Computed values

When V2MoO5 (C2/c) is calculated with r2SCAN+U, the unit-cell volume is 350.7 Å³ and the number of formula units Z is 4. We ran PBEsol on FeCo (Imma) and found that its conventional cell volume (Z = 4) is 88.37 Å³. When SnGe2 (Imma) is calculated with SevenNet-l3i5 (machine-learned potential), the conventional cell volume (12 atoms) is 326.5 Å³. We ran r2SCAN on Pt2Ca2Ba (I4/mmm) and found that its unit cell volume (10 atoms) is 278.8 Å³.